Q: What does r2SCAN+rVV10 give for Cs2Tl3Cl5 (C2/m)?
A: The energy offset between the first and second valence bands is 0.17 eV.

Q: What does r2SCAN give for Ca2MgMoN4 (Pmn2_1)?
A: The energy offset between the first and second valence bands is 0.00 eV.

Task: estimate the r2SCAN result for RbCdInF6 (Imma).
Answer: energy offset between the first and second valence bands 0.51 eV

Q: What does r2SCAN+rVV10 give for K5Te3 (I4/m)?
A: The energy offset between the first and second valence bands is 0.00 eV.

Task: estimate the r2SCAN+rVV10 result for C14H12BrF3O2 (P2_1).
Answer: energy offset between the first and second valence bands 0.00 eV

Task: estimate the r2SCAN+rVV10 result for C5H12F5N2P (Cc).
Answer: energy offset between the first and second valence bands 0.00 eV

Task: estimate the r2SCAN+rVV10 result for Na4La3BiS8 (R-3m).
Answer: energy offset between the first and second valence bands 0.34 eV

Task: estimate the r2SCAN result for cadmium oxide (R3m).
Answer: energy offset between the first and second valence bands 0.00 eV

Q: What does r2SCAN+rVV10 give for C2H6Cd3I6N2O2 (Pnnm)?
A: The energy offset between the first and second valence bands is 0.00 eV.

Task: estimate the r2SCAN+rVV10 result for Rb2NaCdCl5 (Cmc2_1).
Answer: energy offset between the first and second valence bands 0.00 eV

Q: What does r2SCAN+rVV10 give for Na2AgBr2Cl (I4/mmm)?
A: The energy offset between the first and second valence bands is 0.00 eV.

Task: estimate the r2SCAN+rVV10 result for ammonia borane (Pmn2_1).
Answer: energy offset between the first and second valence bands 0.22 eV

Task: estimate the r2SCAN+rVV10 result for Cs2Ag3Br5 (C2/m).
Answer: energy offset between the first and second valence bands 0.09 eV

Task: estimate the r2SCAN+rVV10 result for ordered CaSe0.75S0.25 (P4/mmm).
Answer: energy offset between the first and second valence bands 0.00 eV

Task: estimate the r2SCAN+rVV10 result for Ba2PaSb3 (C2/m).
Answer: energy offset between the first and second valence bands 0.00 eV

Q: What does r2SCAN+rVV10 give for C10H17N7O2 (P-1)?
A: The energy offset between the first and second valence bands is 0.01 eV.

Q: What does r2SCAN give for BaSr2(PO4)2 (R-3m)?
A: The energy offset between the first and second valence bands is 0.00 eV.

Task: estimate the r2SCAN+rVV10 result for TlBaVS4 (P2_1/m).
Answer: energy offset between the first and second valence bands 0.04 eV

Q: What does r2SCAN+rVV10 give for MgBr2·2H2O (C2/m)?
A: The energy offset between the first and second valence bands is 0.08 eV.

Q: What does r2SCAN give for lithium strontium phosphate (P6_1)?
A: The energy offset between the first and second valence bands is 0.00 eV.

Task: estimate the r2SCAN+rVV10 result for C3H5N3O4S (P-1).
Answer: energy offset between the first and second valence bands 0.02 eV

Task: estimate the r2SCAN+rVV10 result for In6IBr5 (C2/m).
Answer: energy offset between the first and second valence bands 0.74 eV

Task: estimate the r2SCAN+rVV10 result for C18H8O2S2 (P21/c).
Answer: energy offset between the first and second valence bands 0.00 eV

Q: What does r2SCAN give for Y4Ga2O9 (P2_1/c)?
A: The energy offset between the first and second valence bands is 0.00 eV.